Within r2SCAN, Na₃HfV₂S₆ in C2/m, monoclinic is found to have a conventional cell volume (Z = 2) of 451.4 Å³.
Within r2SCAN, CsLiSO3·2H2O in Cm is found to have a conventional cell volume of 304.3 Å³, a number of atoms in the cell of 24 and a volume per atom of 12.68 Å³.
Within PBEsol, Co3Ni4Pt in P2/m is found to have a conventional cell volume (8 atoms) of 88.50 Å³.
LuSF in I4/m, tetragonal was studied in r2SCAN, where its conventional cell volume equals 477.8 Å³ and its number of formula units Z equals 8.
NaMg2Br5 in Cmcm was studied in HSE06, where its conventional cell volume equals 960.6 Å³ and its number of formula units Z equals 4.
Within r2SCAN, TmRh₄Al in I4/mmm, tetragonal is found to have a conventional cell volume of 359.5 Å³ and a number of formula units Z of 4.
ordered Ba₀.₅Sr₀.₅O in P4/mmm, tetragonal was studied in r2SCAN, where its conventional cell volume (4 atoms) equals 77.51 Å³.
BaSrS₂O₈ in R3̄, rhombohedral was studied in r2SCAN, where its conventional cell volume (hexagonal axes) equals 525.6 Å³ and its number of formula units Z equals 3.
Within r2SCAN, K₂SbAs₃Te₂ in P1̄, triclinic is found to have a conventional cell volume (16 atoms) of 544.8 Å³.
Mg₃MoO₆ in R3̄, rhombohedral was studied in r2SCAN, where its conventional cell volume (hexagonal axes, 60 atoms) equals 649.2 Å³ and its volume per atom equals 10.82 Å³.
Within PET-OMat-S (machine-learned potential), YTi₂Ir₂ in Fmmm, orthorhombic is found to have a conventional cell volume of 387.8 Å³ and a number of formula units Z of 4.
Within r2SCAN, In₅SnSb₂AsTe in P1, triclinic is found to have a conventional cell volume (10 atoms) of 343.2 Å³.
Within HSE06, La₂Au₄Zn₂GaSn in C222, orthorhombic is found to have a conventional cell volume of 439.8 Å³ and a number of formula units Z of 2.
Within MACE-MPA-0 (machine-learned potential), Cu₂HfSSe₂ in C2/m, monoclinic is found to have a conventional cell volume of 499.8 Å³ and a number of atoms in the cell of 24.
Within LDA, NaBiF₄ in P4/mmm, tetragonal is found to have a conventional cell volume (Z = 1) of 81.84 Å³.
Within PBEsol, Ta₅Pt in Cmmm, orthorhombic is found to have a conventional cell volume (12 atoms) of 204.7 Å³.
InTe in Fm-3m was studied in r²SCAN+D3(BJ)-ATM+SOC, where its conventional cell volume (Z = 4) equals 238.2 Å³.
Within PBE, NbSi2C3 in Cmc21 is found to have a conventional cell volume (Z = 4) of 275.3 Å³ and a volume per atom of 11.47 Å³.
Within PBEsol+D3(BJ), Bi₂InO₄F in C2/m, monoclinic is found to have a conventional cell volume of 219.7 Å³, a number of atoms in the cell of 16 and a volume per atom of 13.73 Å³.
Within PET-OMat-S (machine-learned potential), TiIr₂Cu in I4/mmm, tetragonal is found to have a conventional cell volume of 112.9 Å³ and a number of atoms in the cell of 8.
NiAu₃In in I4mm, tetragonal was studied in PBEsol, where its conventional cell volume equals 164.6 Å³, its number of atoms in the cell equals 10 and its volume per atom equals 16.46 Å³.
Within HSEsol, green phase BaHo₂CuO₅ is found to have a conventional cell volume (36 atoms) of 469.8 Å³ and a volume per atom of 13.05 Å³.
Within SevenNet-l3i5 (machine-learned potential), Na₄BeAs₂ in R3̄m, rhombohedral is found to have a conventional cell volume (hexagonal axes) of 543.3 Å³ and a number of formula units Z of 3.
LiCaAuAl in F4̄3m, cubic was studied in PBEsol, where its conventional cell volume equals 289.2 Å³ and its number of formula units Z equals 4.